| Compound | Symmetry | Functional | Remark | Result |
|---|---|---|---|---|
| Sc$_{4}$P$_{2}$SeS | C2/c | PBEsol | - | conventional cell volume 584.1 Å³; number of formula units Z 4 |
| HfZrTi$_{2}$Mn$_{2}$Ru$_{2}$ | P$\bar{4}$m2 | r2SCAN | doubtful | volume of the unit cell 123.2 Å³; number of atoms in the cell 8 |
| FrScO2 | P63/mmc | PBEsol | - | cell volume V (Z = 2) 131.9 Å³ |
| Ag$_{3}$Ge$_{2}$ | Cmcm | r2SCAN | - | unit-cell volume (Z = 8) 774.4 Å³; volume per atom 19.36 Å³ |
| 3C-SiC | - | PBEsol | - | cell volume V 83.14 Å³; number of atoms in the cell 8 |
| Mg2Y | I41/amd | r2SCAN | - | volume of the unit cell (24 atoms) 630.8 Å³ |
| K$_{5}$NaO$_{2}$Br$_{2}$ | Amm2 | r2SCAN+rVV10 | - | volume of the unit cell 515.2 Å³; number of atoms in the cell 20 |
| AgAlSiO4 | R-3m | r2SCAN+rVV10 | - | cell volume (hexagonal axes) 566.6 Å³; number of formula units Z 6 |